r2SCAN gives Co2NbSn in Fm-3m a wavenumber shift per unit pressure of the highest-lying mode of 2.3 cm-1/GPa, a −d ln ω<sub>max</sub>/d ln V of 2.07, a smallest Gruneisen parameter of phonon modes at 50 cm-1 and above of 1.86 and a modulus of volume elasticity of 187 GPa.